First-principles data

| compound | symmetry | functional | result |
|---|---|---|---|
| Ba₂Sr₂Mg₄Si₃Ge | I4mm | r²SCAN | volume of the conventional unit cell 654.8 Å³; number of atoms in the cell 24 |
| IrIBr₂ | C2 | rVV10 | conventional cell volume 472.6 Å³; number of formula units Z 4 |
| Cd₂SSe | P3m1 | PBEsol | unit cell volume (4 atoms) 106.0 Å³ |
| Ni₃S | C2/m | r²SCAN | unit-cell volume 187.0 Å³; number of formula units Z 4 |
| ilmenite-type lithium niobate | - | LDA | cell volume V (hexagonal axes) 318.2 Å³; number of formula units Z 6 |
| GdTaO4 | P2/c | PBEsol | unit cell volume (12 atoms) 149.5 Å³; volume per atom 12.46 Å³ |
| InGa₃N₂AsP | Cm | PBEsol | cell volume V 274.9 Å³; number of formula units Z 2 |
| CsKMg2SbAs | Imm2 | r²SCAN | unit cell volume (24 atoms) 781.6 Å³; volume per atom 32.56 Å³ |
| CuZnGe | F-43m | PBEsol | unit-cell volume (Z = 4) 184.6 Å³ |
| SnIrF₆ | R3̄ | SevenNet-l3i5 (machine-learned potential) | unit-cell volume (hexagonal axes, Z = 3) 410.5 Å³ |
| Ba₂TiZrO₆ | P4/mmm | MACE-MPA-0 (machine-learned potential) | cell volume V 143.1 Å³; number of formula units Z 1 |
| fluorite calcium fluoride | - | TM | cell volume 161.5 Å³; number of atoms in the cell 12 |
| MnCoGa₂ | I4/mmm | PBE | cell volume V (Z = 2) 103.0 Å³ |
| TiMo₂ | P6₃/mmc | r2SCAN+rVV10 | unit cell volume 200.0 Å³; number of atoms in the cell 12; volume per atom 16.67 Å³ |
| β-LiPb | - | MS2 | unit cell volume (2 atoms) 42.99 Å³ |
| Na₃CrSiCO₇ | P2₁/m | PBEsol | cell volume V (Z = 2) 298.1 Å³; volume per atom 11.46 Å³ |
| SnCl4 | P2/c | rVV10 | unit cell volume (10 atoms) 265.5 Å³ |
| Cs₂HgI₂F₂ | I4/mmm | r2SCAN+rVV10 | cell volume (14 atoms) 441.0 Å³ |
| NaNiSbO₄ | Imma | PBE+U | unit-cell volume 357.3 Å³; number of formula units Z 4; volume per atom 12.76 Å³ |
| Be₂Ge | Fm3̄m | r²SCAN | unit cell volume 154.0 Å³; number of atoms in the cell 12 |
| Tl₃InP₂As₂ | C2 | r²SCAN | unit cell volume 457.7 Å³; number of atoms in the cell 16 |
| sulvanite Cu₃VS₄ | P4̄3m | r2SCANh | unit cell volume 156.9 Å³; number of formula units Z 1; volume per atom 19.61 Å³ |
| orthorhombic zinc germanium nitride | Pna2₁ | PBEsol | volume of the unit cell 181.2 Å³; number of formula units Z 4; volume per atom 11.33 Å³ |
| BiSb₃S₂Se₂Te₂ | Pm | r2SCAN+D3(BJ) | conventional cell volume (10 atoms) 290.7 Å³ |